DFT results

When tetragonal La2Hf2O5Se2 in I4/mmm (300 K) is calculated with r²SCAN, the lattice thermal conductivity is 7.9 W/(m·K), the isotopically pure lattice thermal conductivity is 8.0 W/(m·K), the lattice thermal conductivity at a crystallite size of 100 nm is 5.0 W/(m·K), the phononic thermal diffusivity is 4.2 mm²/s, the volumetric heat capacity at constant volume is 1.90 MJ/(m³ K) and the heat-capacity-weighted anharmonic phonon linewidth as a percentage of frequency is 1.6.
We ran r2SCAN+U on YFeW2O8 in P-1 (at 600 K) and found that its lattice contribution to the thermal conductivity parallel to a is 2.1 W/(m·K), its κ_lat (b axis) is 1.4 W/(m·K) and its lattice thermal conductivity κl in the c direction is 1.6 W/(m·K).
When triclinic ordered Hf0.875Zr0.125O2 in P1 (600 K) is calculated with r²SCAN, the lattice thermal conductivity is 4.7 W/(m·K), the isotopically pure lattice thermal conductivity is 4.7 W/(m·K), the lattice thermal conductivity at a crystallite size of 100 nm is 3.7 W/(m·K), the phononic thermal diffusivity is 1.4 mm²/s, the volumetric heat capacity at constant volume is 3.43 MJ/(m³ K) and the heat-capacity-weighted anharmonic phonon linewidth as a percentage of frequency is 3.9.
When tetragonal BiCoSbO6 in P42nm (300 K) is calculated with r2SCAN+U, the lattice contribution to the thermal conductivity parallel to a is 14 W/(m·K), the κ_lat (b axis) is 14 W/(m·K) and the lattice thermal conductivity κl in the c direction is 15 W/(m·K).